Task: estimate the PBE+D3(BJ) result for Mo2N (R-3m, no. 166).
Answer: volume of the conventional unit cell (hexagonal axes, Z = 3) 105.8 Å³ and volume per atom 11.76 Å³